First-principles data

black dioptase (CuSiO₃) | r2SCAN shifted to the HSE06 gap | threshold energy for direct absorption of 1 per micrometer: 4.38 eV | calculated offset of the absorption onset above the band gap: 0.07 eV | threshold energy for direct absorption of 10 per micrometer: 4.43 eV | coefficient of direct absorption for 589 nm light: 0.00 per μm | ideal PCE at 0.5 μm absorber thickness (direct transitions only): 0.0 %
Ba₂ZnO₃ in C2/c, interstitial Zn, optimal growth conditions for forming the defect | r2SCAN with HSE06 band edges (remark: further charges may be stable) | defect formation energy ΔHD,q (q = 0, EF = EV): 3.93 eV